{"compound": "interface of β-Ga2O3 with β-(AlxGa1−x)2O3 (x = 0.125) grown on β-AlGaO3(−201)", "method": "a dielectric-dependent hybrid + SOC", "remark": "this method failed a lab check: barrier for holes", "VBM of β-Ga2O3 relative to β-Al0.25Ga1.75O3 [eV]": 0.038}
{"compound": "interface of β-(AlxGa1−x)2O3 (x = 0.125) with β-AlGaO3 grown on β-Al0.25Ga1.75O3(010)", "method": "a dielectric-dependent hybrid + SOC", "remark": "this method failed a lab check: barrier for holes", "VBM of β-Al0.25Ga1.75O3 relative to β-AlGaO3 [eV]": 0.0443}
{"compound": "ZnO/Cd0.125Zn0.875O on Cd0.125Zn0.875O(0001)", "method": "HSE06 + SOC", "remark": "this method failed a lab check: barrier for holes", "VBM of ZnO relative to Cd0.125Zn0.875O [eV]": -0.052}
{"compound": "interface of Ba0.5Sr0.5Sn0.5Ti0.5O3 with KNbO3 grown on SrTiO3(001)", "method": "a dielectric-dependent hybrid + SOC", "VBM of Ba0.5Sr0.5Sn0.5Ti0.5O3 relative to KNbO3 [eV]": -0.235, "calculated bandgap of Ba0.5Sr0.5Sn0.5Ti0.5O3 [eV]": 5.354, "calculated bandgap of KNbO3 [eV]": 2.983}
{"compound": "KNbO3/Ba0.5Sr0.5TiO3 on Ba0.5Sr0.5TiO3(001)", "method": "a dielectric-dependent hybrid + SOC", "VBM of KNbO3 relative to Ba0.5Sr0.5TiO3 [eV]": -0.182, "calculated bandgap of KNbO3 [eV]": 2.939, "calculated bandgap of Ba0.5Sr0.5TiO3 [eV]": 3.286}
{"compound": "GaSb/In0.0625Al0.9375P0.125Sb0.875 on GaSb(001)", "method": "HSE06 + SOC", "VBM of GaSb relative to In0.0625Al0.9375P0.125Sb0.875 [eV]": 0.463, "calculated bandgap of GaSb [eV]": 0.589, "calculated bandgap of In0.0625Al0.9375P0.125Sb0.875 [eV]": 1.378}
{"compound": "interface of MgxZn1−xO (x = 0.3125) with ZnO grown on GaN(10−10)", "method": "HSE06 + SOC", "remark": "this method failed a lab check: barrier for holes", "VBM of Mg0.3125Zn0.6875O relative to ZnO [eV]": -0.264}
{"compound": "interface of β-AlGaO3 with β-AlInxGa1−xO3 (x = 0.5) grown on β-Al1.25In0.25Ga0.5O3(−201)", "method": "a dielectric-dependent hybrid + SOC", "remark": "this method failed a lab check: barrier for holes", "VBM of β-AlGaO3 relative to β-AlIn0.5Ga0.5O3 [eV]": -0.496}